Computed values

r²SCAN and PBEsol+U predicts that Ca2CuFeO3Se (P4/nmm) has an electronic dielectric constant of 7.07, an index of refraction (n) of 2.66, an optical birefringence of 0.181, a sub-bandgap reflectance of 0.206, an electronic contribution to the polarizability of 18.0 Å³ per formula unit and a largest ωLO among the polar modes of 736 cm⁻¹.

r²SCAN+rVV10 gives TiSi2 (111) [Fddd]/V3Sn (100) a W_sep of 3.58 J/m^2, a shortest film–substrate distance of 2.31 Å and a V_CPD of 0.99 eV.

r²SCAN predicts that Mo5Al22 (Fdd2) has an elastic tensor component C44 of 91.7 GPa, an elastic tensor component C55 of 105 GPa and an elastic tensor component C66 of 101 GPa.

PET-OMat-S (machine-learned potential) predicts that YIr (P63/mmc) has a bulk modulus B of 108 GPa.

r²SCAN predicts that Ti3CuO (Cmcm) has an elongation of the Wulff shape of 1.07, a degree of flatness of the equilibrium particle shape of 1.05, a percentage of total facet area from the dominant form in the equilibrium morphology of 33 %, a ⟨γ⟩_Wulff of 2.052 J/m^2, a formation energy of a 5 nm nanoparticle of -1.037 eV atom⁻¹ and a particle sphericity from the Wulff construction of 0.95.

r²SCAN predicts that Sr3NiAg (C2/m) has a density of states at the Fermi level of 0.73 per eV per atom.

Measurements on CaSe (Fm-3m) find a band gap of 3.85 eV (NaCl type, single crystal, 2 K, indirect, X conduction band to Γ valence band). PBE0 predicts that NaCl-type CaSe has a calculated VBM–CBM gap of 3.71 eV.

r²SCAN predicts that a (21-31)-oriented LiPb3SiSe4Br3 surface (P63) has a surface energy of 0.26 J/m^2.